{"formula": "Cu9In11Se20", "sg": "I-4", "case": "(130) surface", "xc": "r2SCAN+rVV10", "surface energy γ [J m⁻²]": 0.45}
{"formula": "orthorhombic YRu₂CP (132) surface", "sg": "Cmcm, #63", "xc": "r2SCAN+rVV10", "surface energy γ [J m⁻²]": 2.25}
{"formula": "tetragonal Pt₅Ge₂ (101) surface", "sg": "P4/mmm, #123", "xc": "r²SCAN", "surface energy γ [J m⁻²]": 1.32}
{"formula": "Ag3Cu3P2S8", "sg": "P1", "case": "(03-2) surface", "xc": "r²SCAN", "remark": "perhaps lowered by a distortion", "surface energy γ [J m⁻²]": 0.24}
{"formula": "orthorhombic ZnRh₄O₈ (211) surface", "sg": "Imm2, #44", "xc": "r²SCAN", "surface energy γ [J m⁻²]": 1.28}
{"formula": "triclinic CrHf₁₅O₃₂ (11̄1) surface", "sg": "P1, #1", "xc": "r²SCAN", "remark": "may be polar", "surface energy γ [J m⁻²]": 1.54}
{"formula": "Li5BaYCdBiSb3", "sg": "P3m1", "case": "(0001) surface", "xc": "r²SCAN", "surface energy γ [J m⁻²]": 0.39}
{"formula": "monoclinic Ag₂B₂Se₃S (001) surface", "sg": "C2, #5", "case": "terminated by half a plane of S, with B beneath", "xc": "r²SCAN", "surface energy γ [J m⁻²]": 0.43}
{"formula": "orthorhombic dihafnium silicide (130) surface", "sg": "Fddd, #70", "xc": "r²SCAN", "surface energy γ [J m⁻²]": 2.32}
{"formula": "zircon-type lutetium vanadate (100) surface", "sg": "I4₁/amd, #141", "case": "O-terminated, with LuVO₂ beneath", "xc": "r²SCAN", "surface energy γ [J m⁻²]": 0.68}
{"formula": "monoclinic MnAlSi (101̄) surface", "sg": "C2/c, #15", "case": "nonmagnetic calculation", "xc": "r²SCAN", "surface energy γ [J m⁻²]": 2.16}
{"formula": "orthorhombic EuDyCuS₃ (100) surface", "sg": "Pnma, #62", "case": "S-terminated, with Dy and S beneath", "xc": "r²SCAN", "surface energy γ [J m⁻²]": 0.78}